Computed values

Crystal; Space group; Case; Method; Remark; Result; experiment
AlGa2MgPt4; R-3m; -; r2SCAN; -; "width of hyperbolic range 0.00 eV; mean interband ε2 from 800 to 2500 nm 39"; -
Sr2CaRhO6; P21/c; at 600 K; r2SCAN; -; "lattice thermal conductivity (a) 1.4 W/(m K); lattice thermal conductivity (b) 1.4 W/(m K); lattice thermal conductivity (c) 1.6 W/(m K)"; -
Ba2CoO6Ti; C2/m; -; r2SCAN+U; -; net moment 0.00 μB per atom; -
As2LaRh2; I4/mmm; -; r2SCAN; -; mean interband ε2 from 800 to 2500 nm 34; -
Ba4O9Ta2; P63/m; Ge at the Ta position (Ge_Ta), sublattice concentration 1/4; PBEsol; -; substitution energy 6.61 eV; -
AuBr2Cl2K; C2/c; -; r2SCAN+rVV10; -; distance to the next valence band 0.00 eV; -
MnSnF6; R-3; -; r2SCAN+U; -; energy of formation -2.85 eV per atom; -
delafossite CuGaO2; R-3m; -; DD-RSH-CAM with spin-orbit coupling; -; theoretical excess of the least direct gap over the band gap by DD-RSH-CAM 1.86 eV; -
Cu2MgSe4Si; I-42m; -; r2SCAN; -; "energy above hull 15 meV/atom; cohesive energy 3.68 eV/atom; density 4.69 g/cm³"; Cu2MgSe4Si (phase not stated): density 4.676 g/cm³ (single crystal, orthorhombic, calculated from X-ray cell)
V2MoGe6; C222; -; HSE06; without LO-TO splitting; top optical phonon 294 cm⁻¹; -
AlCu2GaTe4; I-4; -; LDA; -; lowest optical phonon at the zone centre (negative if imaginary) 59.14 cm⁻¹; -
AgBa2Te4; P-4m2; -; r2SCAN+rVV10; -; "unscreened plasma energy of free electrons 4.32 eV; least unscreened plasma energy over polarisations 0.59 eV; lowest plasmon 2.19 eV; width of clear window above plasmon 0.17 eV; sunlight absorbed by an opaque piece 49 %; daylight through a 10 nm film 90 %"; -